| crystal | symmetry | functional | reflectance at 450 nm [%] | reflectance at 550 nm [%] | reflectance at 633 nm [%] | reflectance at 650 nm [%] |
|---|---|---|---|---|---|---|
| orthorhombic SrPdCu2 | Pmmn | DFT-r2SCAN | 50 | 50 | 54 | 55 |
| tetragonal La2CuAu3Ge4 | P-4m2 | DFT-r2SCAN | 52 | 53 | 53 | 53 |
| tetragonal IrPdP | P4/nmm | DFT-r2SCAN | 49 | 46 | 54 | 55 |
| Ti4MnCo | P4/mmm | DFT-r2SCAN | 50 | 55 | 56 | 57 |
| ThCu2 | P6/mmm | DFT-r2SCAN | 42 | 72 | 73 | 74 |
| orthorhombic Au2PbP2 | Cmcm | DFT-r2SCAN | 43 | 47 | 47 | 47 |
| rhombohedral LaGe3 | R-3m | DFT-r2SCAN | 60 | 61 | 62 | 62 |
| tetragonal Pt3CuBe2 | P4/mmm | DFT-r2SCAN | 58 | 55 | 55 | 55 |
| monoclinic Cu2Zn8Ga | C2/m | DFT-r2SCAN | 80 | 79 | 75 | 74 |
| tetragonal TaV2AuN | P4/mmm | DFT-r2SCAN | 54 | 52 | 53 | 53 |
| Ba2Mg3ZnGe4 | P-4m2 | DFT-r2SCAN | 52 | 42 | 40 | 39 |
| tetragonal Sr2Rh3AuBi4 | P-4m2 | r2SCAN+rVV10 | 31 | 49 | 53 | 53 |